First-principles data

Ba2YHO3 (P4/nmm), H vacancy; HSE06 hybrid DFT; ε(+1/0) − Ev 3.24 eV; Ec − ε(+1/0) 1.34 eV; ε(0/-1) − Ev 3.91 eV; Ec − ε(0/-1) 0.67 eV
Na3Ag2Sn4 (C2/m, #12); r2SCAN meta-GGA; ρλ product along the least favorable axis 85.1 ×10⁻¹⁶ Ω m²
Fdd2 Sr3P4(100) on I4/mmm Ba2ZrO4(001); r2SCAN+rVV10; minimum interfacial distance 1.67 Å
tristrontium aluminate (Sr3Al2O6) (I4/mmm, #139); G0W0 with the Bethe-Salpeter equation (from r2SCAN); energy of the lowest-lying direct excitonic state at the G₀W₀+BSE level 3.93 eV; theoretical exciton binding energy included in the optical gap 0.81 eV
cubic AlP(111)A/X1-La2SiO5(100) heterostructure; r2SCAN+rVV10 with HSE06 band edges; valence band offset (AlP relative to La2SiO5) 2.96 eV; conduction band offset (AlP relative to La2SiO5) -1.01 eV
Co3Ni8 (C2/m), (113) surface, ending in Co3Ni8 over Co3Ni8; r2SCAN meta-GGA; surface energy 2.2 J/m^2
iridium sesquisulfide (Ir2S3) (Pbcn, #60), at 300 K; r2SCAN meta-GGA; force from third-order IFCs as % of that from second-order IFCs at classical thermal displacements 10; percentage share of four-phonon interactions in the scattering of heat-conducting phonons 3; 100 × κC/(κP + κC) 0.00
Ag2Zn5Al (I4/mmm, #139); r2SCAN meta-GGA; atomic volume 15 Å³ per atom